First-principles data

r2SCAN shifted to the HSE06 gap predicts that Ba1 La2 O4 (No. 15) has a refractive index at long wavelengths of 1.92, an electronic permittivity of 3.70, a refractive index at 589 nm of 1.96, a birefringence at long wavelengths of 0.024, a birefringence at 589 nm of 0.025 and a Abbe number of 35. DFT (r2SCAN) predicts that Au2 Rb1 Tl2 (No. 12) has a wavelength (dip in reflectance) of 500 nm and a reflectance (dip in reflectance) of 44 %. r2SCAN+U gives Br5 Pu1 Tl1 (No. 15) a mean Bader basin volume (Tl) of 34.4 Å³, a mean Bader basin volume (Pu) of 19.5 Å³ and a mean Bader basin volume (Br) of 40.7 Å³. r2SCAN+rVV10 predicts that Li4 Np3 Se8 (No. 166) has a hole mass (in the ab plane) of 1.5 m_e and a hole mass (along c) of 2.1 m_e. hybrid DFT (HSE06) predicts that Cl4 I2 O6 Pb3 (No. 15) has a calculated least direct gap of 4.42 eV, a calculated band gap with spin-orbit coupling of 4.04 eV and a calculated least direct gap with spin-orbit coupling of 4.08 eV. DFT (r2SCAN) predicts that Ag2 La1 O4 (No. 15) (evaluated at temperature T = 600 K) has a lattice thermal conductivity of 5.1 W/(m K), an isotopically pure lattice thermal conductivity of 5.1 W/(m K), a lattice thermal conductivity in 100 nm grains of 3.8 W/(m K), a lattice thermal diffusivity of 1.8 mm²/s, an isochoric heat capacity of 2.86 MJ/(m³ K) and a heat capacity weighted anharmonic linewidth percent of frequency of 2.9. DFT (r2SCAN) predicts that cation-ordered orthorhombic zinc titanium nitride (evaluated at temperature T = 600 K) has a cubic forces at classical thermal displacements percent of harmonic of 23, a four phonon percent of heat carrying phonons scattering of 9 and a tunnelling percent of conductivity of 3. r2SCAN shifted to the HSE06 gap gives O6 Sn2 Ti1 (No. 136) an onset of direct absorption at 1 per μm of 4.43 eV, a calculated onset above band gap of 0.89 eV, an onset of direct absorption at 10 per μm of 5.08 eV, a direct absorption at 589 nm of 0.00 per μm and an efficiency of an ideal solar cell 0.5 μm thick by direct absorption of 0.0 %. DFT (r2SCAN) predicts that the (10-10) surface of Fe5Co2 (R-3m) has a work function of 4.14 eV. DFT (r2SCAN) predicts that B1 Co4 Sm1 (No. 191) has a states at the Fermi level of 0.53 per eV per atom. HSE06 with spin–orbit coupling predicts that electrons in Ba4BiInO8 (Cmmm) has a Seebeck coefficient at 600 K (doping 1e+18 per cm³) of -501 μV/K, a Seebeck coefficient at 600 K (doping 1e+19 per cm³) of -306 μV/K, a Seebeck coefficient at 600 K (doping 1e+20 per cm³) of -132 μV/K and a Seebeck coefficient at 600 K (doping 1e+21 per cm³) of -47 μV/K. DFT (r2SCAN) gives a pair made of a S dopant on an O site and the H interstitial (S_{O}–H_{i}) in quartz (silica) (No. 154) a binding energy (positive if they attract) (S_O(0) + H_i(+1) → S_O–H_i(+1)) of 0.40 eV and a binding energy (positive if they attract) (S_O(0) + H_i(-1) → S_O–H_i(-1)) of 0.57 eV.